First-principles data

| Formula | Symmetry | Theory | Result |
|---|---|---|---|
| hexagonal Zr<sub>3</sub>Bi | P6<sub>3</sub>/mmc, No. 194 | DFT-r2SCAN | volume of the unit cell 183.9 Å³; number of formula units Z 2; volume per atom 22.99 Å³ |
| MgCo3Al2 | P4/mmm | DFT-PBEsol | conventional cell volume (6 atoms) 71.30 Å³ |
| orthorhombic BaSbO<sub>2</sub>Cl | Cmcm, No. 63 | r²SCAN+rVV10 | unit cell volume 411.2 Å³; number of atoms in the cell 20 |
| monoclinic Ni<sub>5</sub>Mo<sub>9</sub>O<sub>32</sub> | P2, No. 3 | r²SCAN+U+rVV10 | cell volume (46 atoms) 510.1 Å³ |
| tetragonal CuInI<sub>4</sub> | I-4, No. 82 | DFT-PBEsol | unit cell volume (12 atoms) 449.8 Å³ |
| 3C-AlN | - | AM05 | unit cell volume (8 atoms) 84.34 Å³ |
| monoclinic NiPd<sub>4</sub>Se | C2/m, No. 12 | DFT-r2SCAN | volume of the conventional unit cell (Z = 2) 175.8 Å³ |
| monoclinic GeHf<sub>3</sub>O<sub>8</sub> | C2/m, No. 12 | DFT-r2SCAN | unit-cell volume 281.2 Å³; number of formula units Z 2 |